Calculated properties

## TiNb3S4Se4 [P3m1], under 6 GPa
HISS results
remark: doubtful: the cells may be in different spin or electronic states, so their differences needn't come from the stated change
magnetic moment per atom: 0.08 μB per atom